DFT results

crystal  space group  functional  remark  result
Cr<sub>4</sub>Ti<sub>3</sub>As<sub>7</sub>  R-3m, rhombohedral  r2SCAN  -  unit-cell volume (hexagonal axes) 722.4 Å³; number of atoms in the cell 42; volume per atom 17.20 Å³
VSe<sub>2</sub>  P-3m1, trigonal  PBE+D3(BJ)  not the ground state  unit cell volume (3 atoms) 56.38 Å³
Sn<sub>3</sub>HfO<sub>8</sub>  P-4m2, tetragonal  r2SCAN  -  volume of the conventional unit cell 136.2 Å³; number of formula units Z 1
GaAlSc<sub>2</sub>  Amm2, orthorhombic  PBEsol  -  volume of the conventional unit cell 154.3 Å³; number of formula units Z 2